| compound | symmetry | case | method | E_surf [J m-2] |
|---|---|---|---|---|
| Ni2B(321) surface | I4/mcm | non-spin-polarized | r²SCAN | 2.55 |
| MgHgSe2(110) surface | I-42d | - | r2SCAN+rVV10 | 0.45 |
| NbPtPd4(100) surface | Cmmm | 5.9 Å thick film | PET-OMat-S (machine-learned potential) | 1.90 |
| Hf3Sn2S8(31-1) surface | C2/m | S termination above S and Hf | r²SCAN | 0.38 |